Within r2SCAN+U, CrAlNaF6 in Imma, #74 is found to have a magnetic moment of 0.44 μB/atom.
The P 2p core level of Ba3P4 in Fdd2 (reference: CoP, in space group 62) was studied in r²SCAN, where its BE relative to the VBM equals 127.96 eV, its binding energy shift ΔEB equals -1.54 eV, its initial-state term of the binding energy shift ΔEB equals -1.98 eV and its final-state screening contribution to the chemical shift equals 0.44 eV.
CB electrons in K3CO3F in R-3c, #167 was studied in HSE06 + spin-orbit coupling, where its Seebeck coefficient α for a doping density of 1e+18/cm³ at 600 K equals -513 μV/K, its Seebeck coefficient α for a doping density of 1e+19/cm³ at 600 K equals -317 μV/K and its Seebeck coefficient α for a doping density of 1e+20/cm³ at 600 K equals -138 μV/K.
CsCl-type RuV was studied in r²SCAN, where its magnetic moment equals 0.40 μB/atom.
Within r2SCAN+rVV10, CH6Br3MnP in P1, #1 is found to have a mean Bader basin volume V_Bader of Mn of 12.0 Å³, a mean Bader basin volume V_Bader of C of 13.5 Å³, a mean Bader basin volume V_Bader of P of 8.5 Å³, a mean Bader basin volume V_Bader of H of 7.7 Å³ and a mean Bader basin volume V_Bader of Br of 36.9 Å³.
Within r2SCAN+rVV10, amorphous indium gallium oxide (Ga/(In+Ga) = 0.19) (remark: a learned potential made the glass) is found to have a mean Z*_Ga of 3.01 e, a mean Z*_In of 3.25 e and a mean Z*_O of -2.14 e.
CuGePS in R3m, #160 was studied in GW (G0W0 from HSE06), where its VBM quasiparticle weight Z equals 0.75 and its quasi-particle pole strength at the conduction band bottom equals 0.76.
Li2H4O2BrI in Pmm2, #25 (uniaxially strained by -1% along [001]) was studied in GW (G0W0 from r2SCAN), where its calculated direct gap Eg,dir equals 6.580 eV.